Simulation summary

Within r²SCAN, tetragonal LaGaSi (I41md) is found to have a r2SCAN resistivity of a square wire of width 8 nm at 300 K of 101.8 μΩ cm.